DFT results

Sr2La2O2S3 (C2/m) by DFT-r2SCAN => volume of the conventional unit cell 456.0 Å³, number of formula units Z 2, volume per atom 25.33 Å³
Co2 O7 V2 (C2/c) by DFT-PBEsol => unit cell volume 562.3 Å³, number of atoms in the cell 44
ordered Mg0.5Zn0.5Zr3O (Fm-3m) by DFT-PBEsol => unit cell volume 691.8 Å³, number of atoms in the cell 40
Hf4 Ru1 W1 (P4/mmm) by DFT-r2SCAN => cell volume 114.2 Å³, number of atoms in the cell 6
Nowotny chimney-ladder Mn15Si26 by DFT-PBEsol => unit cell volume (Z = 4) 1907 Å³, volume per atom 11.63 Å³
C1 Hf2 Sn1 (R3m) by DFT-r2SCAN => volume of the unit cell (hexagonal axes) 208.2 Å³, number of atoms in the cell 12
HfZr2N3 (P21/m) by DFT-PBE => cell volume (Z = 2) 143.9 Å³, volume per atom 11.99 Å³
Nb1 Se3 (P21/m) by LAK => unit-cell volume (Z = 6) 569.3 Å³
Sr2GaSbO6 (I4/m) by DFT-PBEsol => cell volume V (Z = 2) 243.6 Å³
LuCu3P2 (P-3m1) by r2SCAN-L => cell volume (6 atoms) 88.29 Å³
Ag2 F6 In1 (P42/mnm) by DFT-HSE06 => unit cell volume 277.9 Å³, number of formula units Z 2
Ac1 Cl3 (P63/m) by PET-OMat-S (machine-learned potential) => unit-cell volume (Z = 2) 237.6 Å³
SrCu2GeSe4 (Ama2) by r2SCAN+rVV10 => volume of the unit cell (32 atoms) 749.8 Å³, volume per atom 23.43 Å³
O3 P1 Sc1 (R3m) by DFT-HSE06 => unit cell volume (hexagonal axes) 214.2 Å³, number of atoms in the cell 15
Ge2 Pd2 Y1 (I4/mmm) by DFT-HSE06 => cell volume V (10 atoms) 181.9 Å³, volume per atom 18.19 Å³
Fe1 H2 Ti1 (Cmmm) by DFT-PBE => volume of the unit cell (Z = 4) 121.3 Å³
Au1 Zr3 (P4/mmm) by DFT-r2SCAN => cell volume (4 atoms) 86.21 Å³, volume per atom 21.55 Å³
Ag1 N1 O4 Zn1 (I-4) by DFT-r2SCAN => cell volume 173.9 Å³, number of formula units Z 2
Ge1 S1 Se1 (P3m1) by PBE+D3(BJ) => unit cell volume (Z = 5) 312.1 Å³
Ag1 F5 Pu1 (C2/c) by DFT-r2SCAN => unit-cell volume (28 atoms) 401.8 Å³
Al1 Cu4 Dy1 (P3m1) by DFT-r2SCAN => unit-cell volume (Z = 1) 90.66 Å³
Mg2 Sn2 Sr1 (I4/mmm) by DFT-PBEsol => conventional cell volume (Z = 2) 275.5 Å³
Ni2CuSn (Pmmn) by PET-OMat-S (machine-learned potential) => unit cell volume (8 atoms) 106.2 Å³, volume per atom 13.28 Å³
spinel Fe2GeO4 by r2SCAN0 => unit-cell volume 587.4 Å³, number of atoms in the cell 56, volume per atom 10.49 Å³
hexagonal VB2 by DFT-PBE => cell volume V 23.51 Å³, number of atoms in the cell 3
TiTaAl2 (I4/mmm) by DFT-PBEsol => unit-cell volume 128.1 Å³, number of atoms in the cell 8
Sn2Ge3SeTe4 (R3m) by rVV10 => unit cell volume (hexagonal axes) 905.8 Å³, number of formula units Z 3
Cs5Y3Cr2S10 (P-3m1) by r2SCAN+rVV10 => volume of the unit cell (20 atoms) 524.2 Å³
CaSiN2 (Pbca) by r2SCAN+D3 => unit-cell volume (64 atoms) 761.6 Å³
MgGa2GeN4 (I-42m) by DFT-PBEsol => unit cell volume 184.9 Å³, number of formula units Z 2
Ag1 As1 Sr2 (R-3m) by PBEsol+D3(BJ) => unit cell volume (hexagonal axes, 12 atoms) 368.1 Å³
ordered Ga0.75Al0.25P (Cm) by MACE-MPA-0 (machine-learned potential) => unit cell volume 332.2 Å³, number of atoms in the cell 16